Calculated properties

Crystal; Space group; System; measured; Method; Remark; Result
MgHgSe2; I-42d; +2% [001] uniaxial strain, lateral dimensions fixed; -; DFT-LDA; -; frequency of the lowest Γ-point optical mode (negative values denote imaginary frequencies) 26.13 cm^-1
Ti6PdCd; Pm-3; -; -; PET-MAD-S 1.6 (machine-learned potential); -; frequency of the lowest Γ-point optical mode (negative values denote imaginary frequencies) 119.6 cm^-1
Pd7In; I4/mmm; -; -; r2SCAN meta-GGA; -; "d_NN(Pd–Pd) 2.78 Å; nearest-neighbour bond length d(Pd–In) 2.79 Å"
spinel zinc cobaltite; -; temperature: 300; -; Boltzmann equation in r2SCAN; -; "directionally averaged lattice thermal conductivity κ_L at 300 K from the r2SCAN phonon BTE 57.73 W/m·K; lattice thermal conductivity along the least conductive direction at 300 K (BTE, r2SCAN) 57.73 W/m·K; max-to-min anisotropy ratio of the phonon thermal conductivity at 300 K from r²SCAN BTE calculations 1.00; mean phonon Γ/ω at 300 K (r2SCAN BTE) 0.32 %; off-diagonal share of the lattice thermal conductivity at 300 K from r2SCAN Boltzmann transport 1.17 %"
Li3DySb2; P-3m1; Mg on Li's site, site 2d at 1/3 2/3 0.15; -; HSE06 hybrid DFT; 4f levels left out; "(+/0) charge transition level above the VBM 0.12 eV; (+/0) charge transition level below the CBM 0.00 eV"
Ca4TiN4; P-1; Ca_{Ti} center, in the growth limit that most favours this defect; -; r2SCAN with HSE06 band edges; further charges may be stable; "defect formation energy at the valence band maximum (q = +3) 1.08 eV; defect formation energy at the valence band maximum (q = +2) 1.23 eV; defect formation energy at the valence band maximum (q = +1) 2.19 eV; defect formation energy at the valence band maximum (q = 0) 3.50 eV; defect formation energy at the valence band maximum (q = -1) 3.91 eV; defect formation energy at the valence band maximum (q = -2) 4.94 eV"
Mg4Nb2O9; P-3c1; -; -; r2SCAN meta-GGA; -; "frequency of the strongest Raman-active phonon 807 cm^-1; integrated intensity of the strongest Raman line as a percentage of the total 39; Raman scattering efficiency S of the strongest mode 190 ×10⁻⁹ per cm per sr; differential Raman cross section per unit volume summed over all lines 490 ×10⁻⁹ per cm per sr; average electronic dielectric constant 3.80"
lead aluminate; Ama2; calculated at 600 K; -; r2SCAN meta-GGA; -; "frequency below which phonons contribute 50% of κ_L in 100 nm grains 201 cm^-1; frequency below which phonons contribute 90% of κ_L in 100 nm grains 604 cm^-1"
MgPd2Sn2; Pmmn; (101) surface; -; r2SCAN meta-GGA; on (101), nearest to Mg and Pd; "activation barrier E_a for dissociative adsorption of CO2(g) calculated with the r2SCAN functional 0.68 eV; kinetic barrier to dissociation of surface-bound CO2 with the r2SCAN meta-GGA 1.36 eV; r2SCAN TS energy for CO2 dissociation relative to the gas-phase molecule and clean surface 0.68 eV; dissociative chemisorption energy of CO2 with fragments on neighbouring sites at the r²SCAN level 0.05 eV"
Pb2CdO2IBr; Cm; -; -; r2SCAN+rVV10; -; "density-of-states mass m_d* for holes 1.4 m_0; VB effective density of states at 300 K 4.1e+19 per cm³; splitting of the top two valence bands 0.28 eV"
bismuth sulphide; R-3m; -; -; r2SCAN+rVV10; -; "electron DOS effective mass 0.46 m_0; electron effective density of states (Nc) at 300 K 7.8e+18 per cm³; E_CB2 − E_CB1 1.10 eV; hole mass 0.77 m_0; density-of-states mass m_d* for holes 0.81 m_0; VB effective density of states at 300 K 1.8e+19 per cm³"
InAs/Al0.5625Ga0.4375P0.0625Sb0.9375 interface on a (001) InP substrate; -; -; -; HSE06 with spin–orbit coupling; -; "E_c(Al0.5625Ga0.4375P0.0625Sb0.9375) - E_c(InAs) 1.08 eV; E_v(InAs) - E_v(Al0.5625Ga0.4375P0.0625Sb0.9375) -0.419 eV; calculated band gap of InAs 0.319 eV; calculated band gap of Al0.5625Ga0.4375P0.0625Sb0.9375 0.984 eV"
La6Co2Au; Immm; -; -; r2SCAN meta-GGA; -; calculated band-gap energy 0.00 eV
La2ScLuO6; Pm; lattice fixed to that of La2YLuO6; -; HSE06 hybrid DFT; -; calculated band-gap energy 5.36 eV
Nb6Ni7; R-3m; (10-11) surface, 12.4 Å film; -; SevenNet-0 (machine-learned potential); -; surface energy γ 2.19 J/m2
scheelite-type BaMoO4; I41/a; O vacancy; -; r2SCAN with HSE06 band edges; further charges may be stable; "ZPL position for hole capture by a center of charge 0 3.54 eV; relaxation energy for hole capture in charge state 0 0.90 eV; emission peak energy for radiative hole capture in charge state 0 2.63 eV; emission FWHM at 300 K for hole capture in charge state 0 0.57 eV"
KCaBe2(BO3)2F; P-31c; (11-20) facet, outermost layer O, subsurface O and O; -; r2SCAN meta-GGA; -; calculated band gap energy at the crystal face 4.50 eV
bismuth selenide bromide; P63mc; -; BiSeBr (Pnma): density = 6.94 g/cm³ (298 K, X-ray); r2SCAN+rVV10; -; "energy above the hull (EAH) 7 meV per atom; E_coh 2.87 eV per atom; mass density 6.44 g/cm³; spin-orbit-corrected formation energy per atom -0.532 eV per atom"
Ca3RuO6; R-3; -; -; r2SCAN meta-GGA; -; "1D u_rms(Ca) at 298 K 0.081 Å; 1D u_rms(Ru) at 298 K 0.064 Å; 1D u_rms(O) at 298 K 0.087 Å"
NiMo4S8; P63mc; elements: metals; -; r2SCAN meta-GGA; -; ΔE for the lowest-energy site swap of two unlike atoms 5.11 eV
bismuth oxysulphide; Pnnm; -; -; r2SCAN meta-GGA; -; "shear modulus G 30 GPa; E 77 GPa"
RbK2NaBr4; Cmcm; -; -; r2SCAN+rVV10; -; "hole effective mass along the c axis 3.5 m_0; effective hole mass parallel to a 12 m_0"
C6H4N2O2S; P21/c; -; -; r2SCAN+rVV10; -; splitting of the top two valence bands 0.00 eV
HfSnPtSe6; R3; at 1 gigapascals; -; HSE06+D3; -; "lattice parameter a 6.419 Å; c lattice constant 18.20 Å; mass density 7.411 g/cm³; mean nearest-neighbour distance 2.549 Å; smallest first-neighbour distance of platinum 2.513 Å; maximum distance from Pt to its first-shell neighbors 2.515 Å"